Computed values

RbAgGa2Br8 [P-3, #147] by r2SCAN+rVV10 => electron mass (in the ab plane) 0.37 m_e, electron mass (along c) 0.38 m_e
Ca2Rh3O8 [C2/m, #12] by DFT-r2SCAN => electron mass (along b) 4.0 m_e, electron mass (at 10° from c) 6.3 m_e, electron mass (at 10° from the normal to the bc plane) 15 m_e
PN4H8I [P4/nbm, #125] by r2SCAN+rVV10 => electron mass (in the ab plane) 0.41 m_e, electron mass (along c) 0.45 m_e
Tl3Sm2HoTe6 [C2/m, #12] by r2SCAN+rVV10 => electron mass (along a) 0.40 m_e, electron mass (along b) 0.42 m_e, electron mass (normal to the ab plane) 4.6 m_e
ordered NaInTe1.5S0.5 [C2, #5] by r2SCAN+rVV10 => electron mass (at 3° from [10−1]) 0.22 m_e, electron mass (across that direction) 0.27 m_e
Tl3Ho3US8 [R-3m, #166] by r2SCAN+rVV10 => electron mass (in the ab plane) 7.2 m_e
CaLaAl3O7 [Cmm2] by DFT-r2SCAN => electron mass (along a) 0.53 m_e, electron mass (along c) 0.56 m_e, electron mass (along b) 0.56 m_e
Ag5InF8 [C2/m, #12] by DFT-r2SCAN => electron mass (along b) 0.44 m_e, electron mass (at 10° from the normal to the ab plane) 0.48 m_e, electron mass (at 10° from a) 0.57 m_e